Simulation summary

| compound | space group | case | theory | ΔE_f [eV atom⁻¹] | measured |
|---|---|---|---|---|---|
| ZrSi | Pm-3m | - | RPA@r²SCAN | -0.30 | ZrSi (phase not stated): formation enthalpy -35 kcal/mol (298 K) |
| Laves phase Fe3U2Ge | - | - | r2SCAN meta-GGA | -0.15 | - |
| K3OI | #221 | - | r²SCAN+rVV10 | -1.44 | - |
| RuCoAgF6 | #163 | - | r²SCAN+U | -1.85 | - |
| LuScLa2O6 | #6 | - | MACE-MPA-0 (machine-learned potential) | -3.64 | - |
| SiGe3S4 | #8 | - | vdW-DF3-opt2 | -0.35 | - |
| Pd2InGa | Fm-3m | - | DFT (PBEsol) | -0.53 | - |
| Mn3Ti2Zr3 | #191 | non-spin-polarized | r2SCAN meta-GGA | 0.06 | - |
| AgYSeS | #156 | 2/2 SL | DFT (PBEsol) | -1.28 | - |
| sodium erbium fluoride | #141 | - | r2SCAN meta-GGA | -4.03 | - |
| SnZn2Pt3 | #164 | - | r2SCAN meta-GGA | -0.44 | - |
| MgBa3N | #221 | - | r²SCAN+D3(BJ) | -0.32 | - |
| La2OTe2 | #14 | - | r2SCAN meta-GGA | -2.48 | - |
| PdSrP2O7 | #74 | - | r2SCAN meta-GGA | -2.36 | - |
| monoclinic strontium metaniobate | - | - | HSE06 hybrid DFT | -3.03 | - |
| Ni4GeSi | #123 | - | PET-OMat-S (machine-learned potential) | -0.28 | - |